Computed values

TiFeRuGa in I-4m2, #119 was studied in r²SCAN, where its average partial charge on titanium by Bader partitioning equals 1.36 e, its average partial charge on iron by Bader partitioning equals -0.26 e, its average partial charge on ruthenium by Bader partitioning equals -1.18 e and its average partial charge on gallium by Bader partitioning equals 0.07 e.